Calculated properties

GaBi3Te6 (space group Cmc21, no. 36)
functional: r2SCAN
r2SCAN gap without the coupling: 0.51 eV

PuTb3Cs3S8 (space group R-3m, no. 166)
functional: r²SCAN+rVV10 shifted to the HSE06 gap
refractive index at 589 nm (across c): 2.47
refractive index at 589 nm (along c): 2.13

Na2Mn(CO3)2 (space group R-3)
functional: HSE06
calculated least direct gap: 5.13 eV

PdErAs (space group Pnma, no. 62), dilute limit of Sn doping
functional: r2SCAN
remark: it replaces As; with a chemical potential of -0.84 eV for the replaced atom
heat of solution from its element: 0.69 eV

AlLa3 (space group Pm-3m, no. 221)
functional: r2SCAN
plasma frequency: 4.11 eV
rms Fermi velocity: 3.64 ×10⁵ m/s
resistivity times mean free path: 11.8 ×10⁻¹⁶ Ω m²

Ca5OSe4 (space group I-4m2, no. 119)
functional: MACE-MPA-0+D3(BJ) (machine-learned potential)
remark: without LO-TO splitting
highest zone-center phonon: 309 cm⁻¹

LiBrF4 (space group I-4, no. 82)
functional: r²SCAN shifted to the HSE06 gap
onset of direct absorption at 1 per μm: 5.78 eV
calculated onset above band gap: 0.60 eV
onset of direct absorption at 10 per μm: 6.74 eV
direct absorption at 589 nm: 0.00 per μm
efficiency of an ideal solar cell 0.5 μm thick by direct absorption: 0.0 %

Ru3Co3Ni (space group I4mm), -4.5% biaxial strain in the (001) plane
functional: HSE06
remark: doubtful: the cells may be in different spin or electronic states, so their differences needn't come from the stated change
spin polarisation near the Fermi level: 10.11 %